We ran r2SCAN with HSE06 band edges on copper-site nickel (Ni_Cu) in wurtzite-stannite Cu2HgSiS4 (in the growth that favours it most) and found that its defect formation energy with EF halfway between the VBM and CBM is 0.61 eV.
We ran r2SCAN+rVV10 on BiSiTe3 (R-3) and found that its dω/dP of the highest-frequency phonon is 3.3 cm-1/GPa, its Grüneisen parameter γi of the highest-wavenumber mode is 0.14, its minimum mode Grüneisen parameter for frequencies at or above 50 cm-1 is 0.1 and its elastic bulk modulus is 21 GPa.
When C12H11N2O8V (P21/m) is calculated with r2SCAN+rVV10, the formation enthalpy is -0.63 eV per atom.
We ran DFT-r2SCAN on Ti2NbCu6 (P6/mmm) and found that its formation enthalpy is -0.09 eV per atom.